Crystal; Space group; Theory; Remark; Result
tetragonal N5Nb4; I4/m; PET-OMat-S (machine-learned potential); -; "volume of the conventional unit cell 207.7 Å³; number of formula units Z 2; volume per atom 11.54 Å³"
orthorhombic Ag2La5Rh2; Cmce; DFT-r2SCAN; -; "unit-cell volume 995.8 Å³; number of atoms in the cell 36"
monoclinic Ac2Fe2Ge2N; C2/m; DFT-r2SCAN; -; cell volume V (Z = 2) 289.7 Å³
cubic BiIO6Rb2; Fm-3m; PBE0; -; "unit cell volume 601.7 Å³; number of atoms in the cell 40; volume per atom 15.04 Å³"
zincblende beryllium selenide; F-43m; GFN1-xTB (tight binding); -; unit cell volume (8 atoms) 136.1 Å³
tetragonal Cu2NiZn; P4/mmm; MACE-MPA-0 (machine-learned potential); -; "conventional cell volume (4 atoms) 48.31 Å³; volume per atom 12.08 Å³"
monoclinic BCo3O5; P2/m; r²SCAN+U; -; "unit-cell volume 166.0 Å³; number of atoms in the cell 18; volume per atom 9.220 Å³"
orthorhombic BaCaCdSb2; Cmc21; DFT-PBEsol; -; "conventional cell volume 639.0 Å³; number of atoms in the cell 20"
monoclinic As4Ca3Cd2; C2/m; HISS; -; cell volume (18 atoms) 438.3 Å³
orthorhombic BCZr2; Cmcm; PET-OMat-S (machine-learned potential); -; "unit cell volume 215.6 Å³; number of atoms in the cell 16"
monoclinic C13H17FO2; C2; r²SCAN+rVV10; -; "cell volume V 1162 Å³; number of atoms in the cell 132"
cubic CeFr2I6Li; Fm-3m; r²SCAN+U; -; "unit cell volume 1833 Å³; number of atoms in the cell 40; volume per atom 45.83 Å³"
stannite Cu2BeSnSe4; I-42m; r²SCAN+rVV10; -; unit-cell volume (16 atoms) 339.5 Å³
YPuO2Te; I4mm; DFT-r2SCAN; -; "unit cell volume 198.6 Å³; number of atoms in the cell 10; volume per atom 19.86 Å³"
Sr2Pb2SmCu3O8; P4/mmm; r²SCAN+U; -; "unit cell volume (16 atoms) 232.5 Å³; volume per atom 14.53 Å³"
BaVAsO6; P312; MS1; -; "volume of the conventional unit cell 125.9 Å³; number of formula units Z 1"
Al2Cu; Cmcm; r²SCAN+D3(BJ)-ATM; -; "cell volume V 168.6 Å³; number of formula units Z 4"
orthorhombic ordered Fe2Ga0.5Al0.5Sn; Pmmm; DFT-PBEsol; -; "unit cell volume 104.5 Å³; number of atoms in the cell 8"
V2NiGaN; P4/mmm; PET-OMat-S (machine-learned potential); -; "conventional cell volume 58.68 Å³; number of atoms in the cell 5"
orthorhombic Cl3FRb2V; Immm; r²SCAN+U+rVV10; -; "unit cell volume 345.4 Å³; number of formula units Z 2"
monoclinic ordered PbS0.75Te0.25; C2/m; DFT-PBEsol; -; "unit-cell volume (16 atoms) 439.0 Å³; volume per atom 27.44 Å³"
monoclinic HI2Np; Cm; r²SCAN+rVV10; -; unit-cell volume (Z = 2) 225.0 Å³
orthorhombic Hf2O6PbSr; Pmm2; MACE-MPA-0 (machine-learned potential); -; volume of the unit cell (Z = 1) 144.3 Å³
Cs2NiH4; I4/mmm; DFT-HSE06; -; "unit cell volume (Z = 2) 328.6 Å³; volume per atom 23.47 Å³"
orthorhombic CdLiP; Pnma; DFT-r2SCAN; -; "unit cell volume 225.6 Å³; number of atoms in the cell 12"
tetragonal AgCaTe2; P4/mmm; TPSS; -; unit cell volume (4 atoms) 115.8 Å³
hexagonal Au6La2Sr; P6/mmm; DFT-r2SCAN; -; "volume of the conventional unit cell 221.0 Å³; number of atoms in the cell 9; volume per atom 24.55 Å³"
rhombohedral BInPSb; R3m; PBE+D3(BJ); -; "conventional cell volume (hexagonal axes) 262.6 Å³; number of atoms in the cell 12"
Mn3Co4Pt3; P3m1; vdW-DF2; doubtful: the run may have ended in a false, metastable or unconverged electronic or spin state; "cell volume V 137.7 Å³; number of atoms in the cell 10"
tetragonal La2Mg2NSb2; I4/mmm; DFT-r2SCAN; -; cell volume V (14 atoms) 338.5 Å³
monoclinic BiGeTe2; P2/m; DFT-PBEsol; -; "unit cell volume 118.0 Å³; number of formula units Z 1; volume per atom 29.50 Å³"
tetragonal CoIrPt8; P4/m; HSEsol; doubtful; cell volume V (10 atoms) 144.8 Å³